{"compound": "Y2ScAlN4", "space_group": "Pmmm", "method": "r2SCAN+SOC", "unit cell volume (8 atoms) [Å³]": 100.6}
{"compound": "GeSiCSn", "space_group": "R3m", "method": "DFT (r2SCAN)", "unit cell volume (hexagonal axes) [Å³]": 222.1, "number of atoms in the cell": 12, "volume per atom [Å³]": 18.51}